Calculated properties

r2SCAN+rVV10 predicts that PbSb2Te4 [R-3m] has a volume of the conventional unit cell (hexagonal axes) of 697.2 Å³, a number of formula units Z of 3 and a volume per atom of 33.20 Å³.

r2SCAN predicts that HfIr5Al4 [P4/mmm] has a volume of the conventional unit cell of 141.6 Å³ and a number of atoms in the cell of 10.